CdRb6O4 (P63mc, No. 186) by DFT (r2SCAN) → E_above_hull 0.0 meV per atom, E_coh 2.72 eV atom⁻¹, density ρ 4.63 g/cm3
AcSI (R-3m, No. 166) by r2SCAN+rVV10 → E_above_hull 20 meV per atom, E_coh 5.04 eV atom⁻¹, density ρ 5.61 g/cm3, formation energy with SOC -2.239 eV atom⁻¹
Pu2Zr2O7 (Fd-3m) by DFT (r2SCAN) → E_above_hull 0.0 meV per atom, E_coh 7.09 eV atom⁻¹, density ρ 8.56 g/cm3, formation energy with SOC -3.632 eV atom⁻¹
UO2(H2PO2)2·H2O (P21/c, No. 14) by r2SCAN+rVV10 → E_above_hull 123 meV per atom, E_coh 4.59 eV atom⁻¹, density ρ 3.70 g/cm3, formation energy with SOC -1.656 eV atom⁻¹
TaSrRbO4 (P21/m, No. 11) by DFT (r2SCAN) → E_above_hull 128 meV per atom, E_coh 5.98 eV atom⁻¹, density ρ 4.66 g/cm3, formation energy with SOC -2.858 eV atom⁻¹
ScTeBr (Pmmn, No. 59) by r2SCAN+rVV10 → E_above_hull 23 meV per atom, E_coh 4.38 eV atom⁻¹, density ρ 4.61 g/cm3, formation energy with SOC -1.640 eV atom⁻¹
Ni3Nb2S8 (Pbam, No. 55) by DFT (r2SCAN) → E_above_hull 0.0 meV per atom, E_coh 4.74 eV atom⁻¹, density ρ 4.18 g/cm3
K6MnTe4 (P63mc) by r2SCAN+rVV10 → E_above_hull 0.0 meV per atom, E_coh 2.89 eV atom⁻¹, density ρ 3.11 g/cm3, formation energy with SOC -1.153 eV atom⁻¹
CrBr2Cl (C2/m, No. 12) by r2SCAN+U+rVV10 → E_above_hull 5 meV per atom, density ρ 4.02 g/cm3
Cs2WO4 (Pnma) by DFT (r2SCAN) → E_above_hull 0.0 meV per atom, E_coh 5.33 eV atom⁻¹, density ρ 5.19 g/cm3, formation energy with SOC -2.370 eV atom⁻¹
IrFeKO6 (C2, No. 5) by r2SCAN+U → E_above_hull 107 meV per atom, density ρ 4.74 g/cm3, formation energy with SOC -1.112 eV atom⁻¹
BiCa2H (P4/nmm, No. 129) by DFT (r2SCAN) → E_above_hull 0.0 meV per atom, E_coh 3.14 eV atom⁻¹, density ρ 5.07 g/cm3, formation energy with SOC -0.927 eV atom⁻¹